Calculated properties

α-CoI2; r²SCAN+rVV10; E_AFM − EFM at the same geometry: -9.2 meV per magnetic atom; change in ferromagnetic stabilization energy per 1% increase in volume: 0.91 meV per magnetic atom; ratio of local moment magnitudes in the ferromagnetic state to those in the antiferromagnetic state: 1.00; relative volume excess of the ferromagnetic state over the antiparallel spin state: 0.76 %; unsigned change in the stabilisation energy of parallel over antiparallel spins under +1% volumetric strain: 0.91 meV per magnetic atom; unsigned relative volume change to equalize the energies of the two spin orders: 9.6 %